{"compound": "NaTlAl2(CN2)4", "space_group": "P21212", "system": "temperature: 300", "method": "Boltzmann equation in r2SCAN", "mean width of the phonons, as a share of their frequency, in r2SCAN at 300 K [%]": 3.2, "share of the lattice thermal conductivity that is tunnelling between modes in r2SCAN at 300 K [%]": 56}
{"compound": "Cu4Be10AuGa5S20", "space_group": "I-4", "system": "temperature: 300", "method": "Boltzmann equation in r2SCAN", "mean width of the phonons, as a share of their frequency, in r2SCAN at 300 K [%]": 1.4}
{"compound": "calcium perrhenate", "space_group": "P213", "system": "temperature: 300", "method": "Boltzmann equation in r2SCAN", "mean width of the phonons, as a share of their frequency, in r2SCAN at 300 K [%]": 59.2}